Formula, Symmetry, Case, Method, Calculated bandgap [eV], measured
Ta6Nb, R-3, -, HSE06, 0.00, -
NaBa2LaF8, I-4m2, -, HSE06, 8.79, -
Co3CuSb12, R-3, -, r2SCAN, 0.00, -
germanium ditelluride, I4/mmm, same cell size and shape as SnTe2, HSE06, 0.00, "GeTe2 (amorphous): optical gap = 0.85 eV (film, as-deposited, 100 nm thick, Tauc plot)"
ScVO2Cl2, Pmm2, -, r2SCAN+D3(BJ), 0.28, -
KYbBr3, Cm, -, HSE06, 2.53, -
RbPbVCl6, P312, -, HSE06, 2.52, -
C4H6N2Te2Ge, Pmmn, -, HSE06+D3(BJ), 3.56, -
CsOsBr6, R-3m, at 4 GPa, vdW-DF2, 0.00, -
BaSrTe2O8, P-3m1, -, DD-r2SCANH, 6.76, -
Ba2CaSi6, R-3, -, HSE06, 0.00, -
La2ScMgO, P4/mmm, -, r2SCAN, 0.00, -